Computed values

hexagonal NiInCo4 in P-6m2 / PBEsol+DMFT / electronic heat capacity coefficient: 136.80 mJ/(mol K²)
rhombohedral NiBiO3 in R3c / PBEsol+DMFT / electronic heat capacity coefficient: 12.485 mJ/(mol K²)
RuPd3Ge2Si2 in P4mm, +1.5% biaxial strain in the (001) plane, other dimensions held / PBEsol+DMFT / electronic heat capacity coefficient: 19.272 mJ/(mol K²)
orthorhombic TiLaO3, -1.6% uniaxial strain along [001] / PBEsol+DMFT / electronic heat capacity coefficient: 12.125 mJ/(mol K²)
orthorhombic Cu3BaO4 in Cmmm, +2.25% uniaxial strain along [001] / PBEsol+DMFT / electronic heat capacity coefficient: 24.520 mJ/(mol K²)
tetragonal Co3Mo in I4/mmm / PBEsol+DMFT / electronic heat capacity coefficient: 27.352 mJ/(mol K²)
rhombohedral ZnCo4Nb3 in R-3m / PBEsol+DMFT / electronic heat capacity coefficient: 63.640 mJ/(mol K²)
tetragonal GaNi2Pd in P4/mmm / PBEsol+DMFT / electronic heat capacity coefficient: 25.696 mJ/(mol K²)